r2SCAN gives Rb2PdF3Br [Amm2, no. 38] a unit cell volume of 316.0 Å³, a number of atoms in the cell of 14 and a volume per atom of 22.57 Å³.